## SrNiSn₂ [Cmcm, #63]
DFT (r2SCAN) results
unit-cell volume (Z = 4): 389.6 Å³
volume per atom: 24.35 Å³